Computed values

Calculations on Os2Mg4NaH13 (space group P63/mmc, No. 194) with r2SCAN yield an electron effective mass of 0.95 m_e.
Calculations on Ba2I3Br (space group P-3m1) with PBEsol (remark: doubtful: two programs disagree under PBEsol) yield an electron effective mass of 0.40 m_e.
With r2SCAN+U, we obtain for Co4ZnO8 (space group C2/m, No. 12) an electron effective mass of 6.60 m_e.
With r2SCAN+rVV10, we obtain for NaSr2LaSe4 (space group P2/m) an electron effective mass of 0.50 m_e.
With MN12-L, we obtain for ScGaAlN3 (space group I4mm) (remark: doubtful) an electron effective mass of 0.34 m_e.
Calculations on SrBaH2Br4 (space group Pm, No. 6) with r2SCAN yield an electron effective mass of 0.72 m_e.
Calculations on C16H12N8O2 (space group P-1, No. 2) with rVV10 (remark: doubtful) yield an electron effective mass of 3.88 m_e.
With HSE06, we obtain for IrCs3H6 (space group Fm-3m, No. 225) an electron effective mass of 0.49 m_e.
Calculations on Zr3YF15 (space group P-1, No. 2) with r2SCAN yield an electron effective mass of 24.00 m_e.
Calculations on ZnHgBe2Se4 (space group Cm, No. 8) with EV93 yield an electron effective mass of 0.17 m_e.
With optB88-vdW, we obtain for GaYCl6 (space group R-3, No. 148) (keeping the BiGaCl6 lattice) an electron effective mass of 0.90 m_e.
With r2SCAN, we obtain for PuScAcO6 (space group P-31c, No. 163) an electron effective mass of 28.00 m_e.